DFT results

crystal & symmetry & theory & remark & formation enthalpy [eV per atom] \\
\hline
Ce-Rh compound CeRh$_{3}$ & Pm$\bar{3}$m & r2SCAN0 & - & -0.72 \\
cadmium metatantalate (CdTa$_{2}$O$_{6}$) & C2/m & DFT-LDA & doubtful: it includes the strain energy of another functional's geometry & -2.75 \\